Mg16CuAl12 in Cm; r2SCAN; orbital-resolved DOS at EF for Cu 3d (eV⁻¹ per Cu atom) 0.065; orbital-resolved DOS at EF for Al 3p (eV⁻¹ per Al atom) 0.28
Ca3 Cu7 Ge4 in Imm2; r2SCAN; orbital-resolved DOS at EF for Ca 3d (eV⁻¹ per Ca atom) 0.26; orbital-resolved DOS at EF for Cu 3d (eV⁻¹ per Cu atom) 0.095; orbital-resolved DOS at EF for Ge 4s (eV⁻¹ per Ge atom) 0.026; orbital-resolved DOS at EF for Ge 4p (eV⁻¹ per Ge atom) 0.33
Al5 Cu4 Sr2 in Fmmm; r2SCAN; orbital-resolved DOS at EF for Sr 4d (eV⁻¹ per Sr atom) 0.41; orbital-resolved DOS at EF for Cu 3d (eV⁻¹ per Cu atom) 0.086; orbital-resolved DOS at EF for Al 3p (eV⁻¹ per Al atom) 0.43
Cr1 Rh9 V1 W1 in R3m; r2SCAN; orbital-resolved DOS at EF for V 3d (eV⁻¹ per V atom) 0.48; orbital-resolved DOS at EF for W 5d (eV⁻¹ per W atom) 0.38; orbital-resolved DOS at EF for Cr 3d (eV⁻¹ per Cr atom) 1.23; orbital-resolved DOS at EF for Rh 4d (eV⁻¹ per Rh atom) 0.64
Y4SbSe3 in I4/mmm; r2SCAN+rVV10; orbital-resolved DOS at EF for Y 4d (eV⁻¹ per Y atom) 0.76; orbital-resolved DOS at EF for Sb 5s (eV⁻¹ per Sb atom) 0.007; orbital-resolved DOS at EF for Sb 5p (eV⁻¹ per Sb atom) 0.12; orbital-resolved DOS at EF for Se 4p (eV⁻¹ per Se atom) 0.072
La2PdAu4Ga3 in P-4m2; r2SCAN; orbital-resolved DOS at EF for La 5d (eV⁻¹ per La atom) 0.87; orbital-resolved DOS at EF for La 4f (eV⁻¹ per La atom) 0.13; orbital-resolved DOS at EF for Pd 4d (eV⁻¹ per Pd atom) 0.27; orbital-resolved DOS at EF for Au 5d (eV⁻¹ per Au atom) 0.12; orbital-resolved DOS at EF for Ga 4s (eV⁻¹ per Ga atom) 0.054; orbital-resolved DOS at EF for Ga 4p (eV⁻¹ per Ga atom) 0.69
Au1 Hf1 Zr2 in P4mm; r2SCAN; orbital-resolved DOS at EF for Hf 5d (eV⁻¹ per Hf atom) 0.64; orbital-resolved DOS at EF for Zr 4d (eV⁻¹ per Zr atom) 0.66; orbital-resolved DOS at EF for Au 5d (eV⁻¹ per Au atom) 0.049
Ba1 Ni1 Sr1 in P21/m; r2SCAN+rVV10; orbital-resolved DOS at EF for Ba 5d (eV⁻¹ per Ba atom) 0.57; orbital-resolved DOS at EF for Sr 4d (eV⁻¹ per Sr atom) 0.44; orbital-resolved DOS at EF for Ni 3d (eV⁻¹ per Ni atom) 0.52
Ta5Ga4 in P63/mcm; r2SCAN; orbital-resolved DOS at EF for Ta 5d (eV⁻¹ per Ta atom) 0.40; orbital-resolved DOS at EF for Ga 4s (eV⁻¹ per Ga atom) 0.011; orbital-resolved DOS at EF for Ga 4p (eV⁻¹ per Ga atom) 0.095
Y2Ni2GaAl in Pm; r2SCAN; orbital-resolved DOS at EF for Y 4d (eV⁻¹ per Y atom) 0.85; orbital-resolved DOS at EF for Ni 3d (eV⁻¹ per Ni atom) 0.51; orbital-resolved DOS at EF for Ga 4s (eV⁻¹ per Ga atom) 0.030; orbital-resolved DOS at EF for Ga 4p (eV⁻¹ per Ga atom) 0.67; orbital-resolved DOS at EF for Al 3p (eV⁻¹ per Al atom) 0.65
Cu1 In1 Rh1 Ti1 in F-43m; r2SCAN; orbital-resolved DOS at EF for Ti 3d (eV⁻¹ per Ti atom) 1.73; orbital-resolved DOS at EF for Rh 4d (eV⁻¹ per Rh atom) 0.48; orbital-resolved DOS at EF for Cu 3d (eV⁻¹ per Cu atom) 0.28; orbital-resolved DOS at EF for In 5s (eV⁻¹ per In atom) 0.030; orbital-resolved DOS at EF for In 5p (eV⁻¹ per In atom) 0.43
TiCoRhGe in F-43m; r2SCAN; orbital-resolved DOS at EF for Ti 3d (eV⁻¹ per Ti atom) 0.26; orbital-resolved DOS at EF for Co 3d (eV⁻¹ per Co atom) 0.060; orbital-resolved DOS at EF for Rh 4d (eV⁻¹ per Rh atom) 0.11; orbital-resolved DOS at EF for Ge 4s (eV⁻¹ per Ge atom) 0.003; orbital-resolved DOS at EF for Ge 4p (eV⁻¹ per Ge atom) 0.041
Ni2 Ta1 Te2 in Pnma; r2SCAN+rVV10; orbital-resolved DOS at EF for Ni 3d (eV⁻¹ per Ni atom) 0.51; orbital-resolved DOS at EF for Ta 5d (eV⁻¹ per Ta atom) 0.59; orbital-resolved DOS at EF for Te 5s (eV⁻¹ per Te atom) 0.007; orbital-resolved DOS at EF for Te 5p (eV⁻¹ per Te atom) 0.29
Rh2IrO6 in P42/mnm; r2SCAN; orbital-resolved DOS at EF for Rh 4d (eV⁻¹ per Rh atom) 0.55; orbital-resolved DOS at EF for Ir 5d (eV⁻¹ per Ir atom) 0.96; orbital-resolved DOS at EF for O 2p (eV⁻¹ per O atom) 0.31
Ni2 Sn7 Y3 in Cmmm; r2SCAN; orbital-resolved DOS at EF for Y 4d (eV⁻¹ per Y atom) 0.37; orbital-resolved DOS at EF for Ni 3d (eV⁻¹ per Ni atom) 0.28; orbital-resolved DOS at EF for Sn 5s (eV⁻¹ per Sn atom) 0.052; orbital-resolved DOS at EF for Sn 5p (eV⁻¹ per Sn atom) 0.19
Nb1 O6 Sr2 Ta1 in Fm-3m; r2SCAN; orbital-resolved DOS at EF for Sr 4d (eV⁻¹ per Sr atom) 0.054; orbital-resolved DOS at EF for Ta 5d (eV⁻¹ per Ta atom) 0.67; orbital-resolved DOS at EF for Nb 4d (eV⁻¹ per Nb atom) 1.25; orbital-resolved DOS at EF for O 2p (eV⁻¹ per O atom) 0.051